First-principles data

According to r2SCAN meta-GGA, Cu$_{59}$B$_{21}$Pd$_{13}$Zr$_{7}$ metallic glass (remark: a learned potential made the glass) has a harmonic specific heat at 100 K of 0.228 J/(g K), a harmonic specific heat at 150 K of 0.294 J/(g K), a harmonic specific heat at 200 K of 0.332 J/(g K), a harmonic specific heat at 250 K of 0.355 J/(g K), a harmonic specific heat at 300 K of 0.370 J/(g K) and a harmonic specific heat at 400 K of 0.387 J/(g K).
According to r2SCAN+rVV10, a-Sb$_{38}$Ge$_{20}$Te$_{23}$Se$_{19}$ (remark: a learned potential made the glass) has a harmonic specific heat at 500 K of 0.235 J/(g K) and a harmonic specific heat at 600 K of 0.235 J/(g K).
According to r2SCAN+rVV10, a-Al$_{0.42}$Y$_{0.32}$Hf$_{0.26}$O$_{0.902}$N$_{0.486}$ (remark: a learned potential made the glass) has a harmonic specific heat at 500 K of 0.483 J/(g K) and a harmonic specific heat at 600 K of 0.502 J/(g K).
According to r2SCAN+rVV10, amorphous 76SnO$_{2}$–19.8WO$_{3}$–4.2In$_{2}$O$_{3}$ (mol%) (remark: a learned potential made the glass) has a harmonic specific heat at 100 K of 0.154 J/(g K), a harmonic specific heat at 150 K of 0.226 J/(g K), a harmonic specific heat at 200 K of 0.282 J/(g K), a harmonic specific heat at 250 K of 0.323 J/(g K), a harmonic specific heat at 300 K of 0.355 J/(g K) and a harmonic specific heat at 400 K of 0.396 J/(g K).
At the r2SCAN+rVV10 level, a-As$_{30}$S$_{70}$ (remark: a learned potential made the glass) shows a harmonic specific heat at 100 K of 0.304 J/(g K), a harmonic specific heat at 150 K of 0.389 J/(g K), a harmonic specific heat at 200 K of 0.443 J/(g K), a harmonic specific heat at 250 K of 0.475 J/(g K), a harmonic specific heat at 300 K of 0.496 J/(g K) and a harmonic specific heat at 400 K of 0.520 J/(g K).
According to r2SCAN+rVV10, amorphous 61.7La$_{2}$O$_{3}$–26.1TiO$_{2}$–12.2Y$_{2}$O$_{3}$ (mol%) (remark: a learned potential made the glass) has a harmonic specific heat at 500 K of 0.416 J/(g K) and a harmonic specific heat at 600 K of 0.425 J/(g K).
According to r2SCAN+rVV10, a-Ge$_{30}$As$_{28}$Si$_{12}$Se$_{30}$ (remark: a learned potential made the glass) has a harmonic specific heat at 100 K of 0.225 J/(g K), a harmonic specific heat at 150 K of 0.278 J/(g K), a harmonic specific heat at 200 K of 0.306 J/(g K), a harmonic specific heat at 250 K of 0.322 J/(g K), a harmonic specific heat at 300 K of 0.332 J/(g K) and a harmonic specific heat at 400 K of 0.342 J/(g K).
At the r2SCAN+rVV10 level, amorphous Al67La33 oxynitride with 38% N (remark: a learned potential made the glass) shows a harmonic specific heat at 500 K of 0.588 J/(g K) and a harmonic specific heat at 600 K of 0.613 J/(g K).
According to r2SCAN+rVV10, amorphous Hf72Al28 oxynitride with 50% N (remark: a learned potential made the glass) has a harmonic specific heat at 100 K of 0.116 J/(g K), a harmonic specific heat at 150 K of 0.172 J/(g K), a harmonic specific heat at 200 K of 0.220 J/(g K), a harmonic specific heat at 250 K of 0.257 J/(g K), a harmonic specific heat at 300 K of 0.285 J/(g K) and a harmonic specific heat at 400 K of 0.322 J/(g K).
At the r2SCAN meta-GGA level, Co$_{75}$B$_{20}$Ti$_{5}$ metallic glass (remark: a learned potential made the glass) shows a harmonic specific heat at 500 K of 0.483 J/(g K) and a harmonic specific heat at 600 K of 0.492 J/(g K).
According to r2SCAN+rVV10, a-Sb$_{29}$Se$_{71}$ has a harmonic specific heat at 100 K of 0.208 J/(g K), a harmonic specific heat at 150 K of 0.239 J/(g K), a harmonic specific heat at 200 K of 0.252 J/(g K), a harmonic specific heat at 250 K of 0.259 J/(g K), a harmonic specific heat at 300 K of 0.263 J/(g K) and a harmonic specific heat at 400 K of 0.267 J/(g K).
According to r2SCAN meta-GGA, Fe$_{80}$B$_{15}$Zr$_{5}$ metallic glass (remark: a learned potential made the glass) has a harmonic specific heat at 500 K of 0.468 J/(g K) and a harmonic specific heat at 600 K of 0.475 J/(g K).
At the r2SCAN+rVV10 level, amorphous Ge10Se80Te10 (remark: a learned potential made the glass) shows a harmonic specific heat at 500 K of 0.295 J/(g K) and a harmonic specific heat at 600 K of 0.296 J/(g K).
At the r2SCAN+rVV10 level, amorphous 41Al$_{2}$O$_{3}$–29.9Li$_{2}$O–29.1SiO$_{2}$ (mol%) (remark: a learned potential made the glass) shows a harmonic specific heat at 500 K of 1.16 J/(g K) and a harmonic specific heat at 600 K of 1.22 J/(g K).
At the r2SCAN meta-GGA level, Co$_{40}$Fe$_{40}$B$_{20}$ metallic glass (remark: a learned potential made the glass) shows a harmonic specific heat at 100 K of 0.231 J/(g K), a harmonic specific heat at 150 K of 0.328 J/(g K), a harmonic specific heat at 200 K of 0.386 J/(g K), a harmonic specific heat at 250 K of 0.423 J/(g K), a harmonic specific heat at 300 K of 0.447 J/(g K) and a harmonic specific heat at 400 K of 0.475 J/(g K).
At the r2SCAN+rVV10 level, a-Ge$_{29}$Si$_{24}$Sb$_{16}$Te$_{31}$ (remark: a learned potential made the glass) shows a harmonic specific heat at 500 K of 0.279 J/(g K) and a harmonic specific heat at 600 K of 0.282 J/(g K).